{"compound": "SnGeTe2", "space_group": "P21/m", "method": "r2SCAN+rVV10", "mean surface energy of the equilibrium shape [J/m²]": 0.31, "share of the equilibrium shape on its main form of face [%]": 31, "flatness of the equilibrium shape": 1.48, "elongation of the equilibrium shape": 1.15, "sphericity of the equilibrium shape": 0.90, "formation energy of a 5 nm particle [eV per atom]": -0.049}